Task: estimate the r²SCAN result for a tetragonal double perovskite Sr2CdWO6(001) slab (top layer O, then 2 Sr, from the bulk band edges).
Answer: surface ionization energy 4.53 eV